{"formula": "MoNi", "sg": "P4/mmm", "xc": "r2SCAN", "conventional cell volume (Z = 1) [Å³]": 25.82, "volume per atom [Å³]": 12.91}
{"formula": "NiPt₂Ta", "sg": "I4/mmm", "xc": "PBEsol", "volume of the unit cell [Å³]": 114.3, "number of formula units Z": 2, "volume per atom [Å³]": 14.28}
{"formula": "Sc8Se", "sg": "P-62m", "xc": "PBEsol", "unit cell volume (9 atoms) [Å³]": 201.3}
{"formula": "Bi₂BrLaO₄", "sg": "P2₁/c", "xc": "r2SCAN", "volume of the conventional unit cell (32 atoms) [Å³]": 614.1, "volume per atom [Å³]": 19.19}
{"formula": "Hg₅PbS₄Se₂", "sg": "P3m1", "xc": "PBEsol", "cell volume [Å³]": 335.6, "number of atoms in the cell": 12}
{"formula": "Au₃Mg₂Sb", "sg": "P3̄m1", "xc": "PBEsol", "cell volume V [Å³]": 113.8, "number of formula units Z": 1}
{"formula": "Ba₂H₇Tc", "sg": "Cm", "xc": "PET-OMat-S+D3(BJ) (machine-learned potential)", "cell volume V (20 atoms) [Å³]": 277.8}
{"formula": "ordered BiSbSe₀.₅S₀.₅Te₂", "sg": "Cm", "xc": "MACE-MPA-0+D3(BJ) (machine-learned potential)", "unit cell volume (20 atoms) [Å³]": 604.9, "volume per atom [Å³]": 30.25}
{"formula": "NiSi₂Zr", "sg": "Cmcm", "xc": "PBEsol", "conventional cell volume (16 atoms) [Å³]": 229.6}
{"formula": "AlP₃Si", "sg": "Pnma", "xc": "r2SCAN", "unit cell volume [Å³]": 355.8, "number of atoms in the cell": 20}
{"formula": "Cd2AsI", "sg": "I-42d", "xc": "PET-OMAD-S (machine-learned potential)", "unit cell volume (16 atoms) [Å³]": 528.1}
{"formula": "Mn₇Pt", "sg": "P6̄m2", "xc": "PBEsol", "unit cell volume [Å³]": 87.35, "number of atoms in the cell": 8}
{"formula": "Hg₃Se₂Te", "sg": "C2", "xc": "PBEsol", "cell volume V [Å³]": 325.1, "number of atoms in the cell": 12}
{"formula": "rutile nickel(II) fluoride", "sg": "P4₂/mnm", "xc": "vdW-DF2", "cell volume V [Å³]": 72.12, "number of atoms in the cell": 6, "volume per atom [Å³]": 12.02}
{"formula": "Al₇MoO₄₈Y₂₄", "sg": "P1", "xc": "r2SCAN", "unit-cell volume [Å³]": 1051, "number of formula units Z": 1}
{"formula": "Al₅Ni₂Sc", "sg": "Immm", "xc": "PBEsol", "cell volume [Å³]": 246.6, "number of formula units Z": 2, "volume per atom [Å³]": 15.42}